r²SCAN+rVV10 predicts that In2 P4 Sn1 Zn1 (I-42m) has a modulus of rigidity of 38 GPa and a Young's modulus E of 97 GPa.
DFT-r2SCAN predicts that B2 Ba1 Hf1 O6 (R-3c) has a square root of the per-axis mean-square displacement (MSD) of Ba at 298 K of 0.099 angstrom, a square root of the per-axis mean-square displacement (MSD) of Hf at 298 K of 0.074 angstrom, a square root of the per-axis mean-square displacement (MSD) of B at 298 K of 0.084 angstrom and a square root of the per-axis mean-square displacement (MSD) of O at 298 K of 0.110 angstrom.
DFT-r2SCAN gives As2 C1 Hf4 N1 (P-3m1) a density of states at the Fermi level with spin-orbit coupling of 0.33 per eV per atom.
r²SCAN+U+rVV10 gives Br8 Ge3 Mn1 (R-3m) an energy per unit area required to peel a layer from the bulk of 12.3 meV/Å^2, an exfoliation energy per atom of 56 meV per atom, a single-layer ionisation potential of 6.62 eV and a single-layer electron affinity of 3.77 eV.
DFT-r2SCAN predicts that Al1 Ga1 Ir1 (Pnma) has a Re(ε) at 633 nm of 12 and an Im(ε) at 633 nm of 11.
r²SCAN+rVV10 and r²SCAN gives Cd4 S1 Te3 (Pmn21) a wavenumber of the most intense infrared band of 258 cm⁻¹, an integrated intensity of the strongest infrared absorption band of 234 km/mol, a summed IR intensity ΣI_IR of 1446 km/mol and a highest polar LO phonon frequency of 279 cm⁻¹.
DFT-r2SCAN predicts that ordered BeSn0.5Ge0.5P2 (I-4) has a square root of the per-axis mean-square displacement (MSD) of Be at 298 K of 0.089 angstrom, a square root of the per-axis mean-square displacement (MSD) of Sn at 298 K of 0.078 angstrom, a square root of the per-axis mean-square displacement (MSD) of Ge at 298 K of 0.076 angstrom and a square root of the per-axis mean-square displacement (MSD) of P at 298 K of 0.077 angstrom.
SCAN gives a neutral germanium vacancy in Ge1 Si3 V1 W1 (Amm2) (36-atom simulation cell, with respect to the elemental phases) (remark: doubtful: it includes the strain energy of another functional's geometry) an E_f of 2.52 eV.
r²SCAN with HSE06 band edges predicts that crystalline WZrN2 on amorphous HfO2 with 7 O/nm² between them (remark: a learned potential made the glass; doubtful) has a p-type Schottky barrier height of 3.523 eV.
DFT-r2SCAN predicts that Ba2Cu5Zn12 (R-3m) has a ρ × λ (worst axis) of 24.0 ×10⁻¹⁶ Ω m².
r²SCAN+U predicts that Ca3 Ce1 O12 Ti4 (Pm) has an avg. Bader vol. (Ca) of 11.5 Å³, an avg. Bader vol. (Ce) of 16.3 Å³, an avg. Bader vol. (Ti) of 6.9 Å³ and an avg. Bader vol. (O) of 12.6 Å³.
r²SCAN+rVV10 predicts that Ga2 S3 (Cm) (at 600 kelvin) has a lattice contribution to the thermal conductivity parallel to a of 1.8 W/m·K, a lattice thermal conductivity κ_l in the b direction of 7.2 W/m·K and a lattice thermal conductivity along [001] of 2.3 W/m·K.
DFT-HSE06 predicts that a complex of the nitrogen self-interstitial and hydrogen at an interstitial site in Ga1 N1 has a binding energy E_b (energy cost of separating the pair) for H_i⁺ + N_i⁺ ⇌ (H_i-N_i)²⁺ of -0.13 eV, a binding energy E_b (energy cost of separating the pair) for H_i⁺ + N_i⁰ ⇌ (H_i-N_i)⁺ of 1.79 eV and a binding energy E_b (energy cost of separating the pair) for H_i⁺ + N_i⁻ ⇌ (H_i-N_i)⁰ of 2.67 eV.
DFT-r2SCAN gives Ga8 Pt1 Sc2 (P4/mmm) a volume per atom of 17.1 Å³ per atom.
DFT-PBEsol gives the (110) surface plane of Co1 Mn1 Rh1 Ti1 (F-43m) (6.3 Å thick film) an E_vac − E_F of 4.64 eV.
r²SCAN+rVV10 predicts that Fe3 Se1 Te2 (Cmm2) has a hole eff. mass (b direction) of 0.73 m0 and a hole eff. mass (a direction) of 1.1 m0.